First-principles data

| crystal | functional | Sommerfeld coefficient [mJ/(mol K²)] |
|---|---|---|
| rocksalt YO | PBEsol with the coupling to phonons | 3.64 |